Compound & Symmetry & Case & Functional & Remark & Result \\
\hline
Ba3Mg2Cu2P4 & P-3m1 & holes & HSE06 with spin–orbit coupling & - & highest power factor over relaxation time (300 K) 6.7 ×10¹⁰ W/(m K² s); highest power factor over relaxation time (600 K) 14 ×10¹⁰ W/(m K² s); highest power factor over relaxation time (900 K) 22 ×10¹⁰ W/(m K² s) \\
Ba$_3$MgSi$_2$O$_8$ & P$\bar{3}$ & holes & r2SCAN with spin–orbit coupling & The holes are so heavy that they may hop rather than move in bands, which the calculation assumes & highest power factor over relaxation time (300 K) 8.4 ×10¹⁰ W/(m K² s); highest power factor over relaxation time (600 K) 14 ×10¹⁰ W/(m K² s); highest power factor over relaxation time (900 K) 16 ×10¹⁰ W/(m K² s) \\
strontium hafnate (SrHfO$_3$) & P4/mbm & electron carriers & HSE06 with spin–orbit coupling & - & highest power factor over relaxation time (with a coefficient of at least 100 microvolt per K, 300 K) 5.0 ×10¹⁰ W/(m K² s) \\
platinum(II) sulfate (PtSO$_4$) & P4$_2$/m & holes & r2SCAN with spin–orbit coupling & - & highest power factor over relaxation time (300 K) 14 ×10¹⁰ W/(m K² s); highest power factor over relaxation time (600 K) 21 ×10¹⁰ W/(m K² s); highest power factor over relaxation time (900 K) 21 ×10¹⁰ W/(m K² s) \\
La(CN$_2$)F & Cmcm & holes & r2SCAN with spin–orbit coupling & - & highest power factor over relaxation time (300 K) 4.8 ×10¹⁰ W/(m K² s); highest power factor over relaxation time (600 K) 13 ×10¹⁰ W/(m K² s); highest power factor over relaxation time (900 K) 24 ×10¹⁰ W/(m K² s) \\
Zr$_4$O$_5$N$_2$ & I4cm & electron carriers & r2SCAN with spin–orbit coupling & - & highest power factor over relaxation time (300 K) 3.8 ×10¹⁰ W/(m K² s); highest power factor over relaxation time (600 K) 10 ×10¹⁰ W/(m K² s); highest power factor over relaxation time (900 K) 16 ×10¹⁰ W/(m K² s) \\
ThGeO4 & I41/amd & holes & HSE06 with spin–orbit coupling & - & highest power factor over relaxation time (300 K) 47 ×10¹⁰ W/(m K² s); highest power factor over relaxation time (600 K) 77 ×10¹⁰ W/(m K² s); highest power factor over relaxation time (900 K) 86 ×10¹⁰ W/(m K² s) \\
CdSnSbAs & Cc & electron carriers & HSE06 with spin–orbit coupling & - & highest power factor over relaxation time (300 K) 0.49 ×10¹⁰ W/(m K² s); highest power factor over relaxation time (600 K) 1.6 ×10¹⁰ W/(m K² s); highest power factor over relaxation time (900 K) 5.0 ×10¹⁰ W/(m K² s) \\